Simulation summary

crystal; symmetry; theory; remark; result
Heusler ErAg2In; -; DFT-r2SCAN; -; "unit-cell volume (Z = 4) 328.2 Å³; volume per atom 20.51 Å³"
B2NAs; P-6m2; GFN1-xTB (tight binding); doubtful: it relaxed to a cell whose proportions differ from the given one's by over 8%; unit-cell volume (4 atoms) 49.26 Å³
LaYO3; P3m1; DFT-PBEsol; -; "unit-cell volume 73.12 Å³; number of formula units Z 1"
Pt3Mg2Cu; P-3m1; DFT-r2SCAN; -; "unit-cell volume 90.73 Å³; number of formula units Z 1"
Ga5BP6; Pmm2; GFN1-xTB (tight binding); -; unit-cell volume (Z = 1) 247.7 Å³
NaLiHg2As2; P-3m1; DFT-r2SCAN; -; "unit-cell volume 136.3 Å³; number of formula units Z 1"
LiAlC; Pnma; DFT-HSE06; -; unit-cell volume (12 atoms) 119.0 Å³
AgSn4; Ccce; DFT-r2SCAN; -; "unit-cell volume 514.0 Å³; number of formula units Z 4; volume per atom 25.70 Å³"
Y2Pd5Si2; P4/mmm; rev-vdW-DF2; -; "unit-cell volume 153.2 Å³; number of formula units Z 1"
B2 NiAl; Pm-3m; DFT-r2SCAN; -; "unit-cell volume 23.48 Å³; number of formula units Z 1; volume per atom 11.74 Å³"
Fe3Co4Sn2; P-3m1; DFT-PBEsol; -; "unit-cell volume 113.8 Å³; number of formula units Z 1"
HfP2S6; Fdd2; DFT-r2SCAN; -; unit-cell volume (72 atoms) 1973 Å³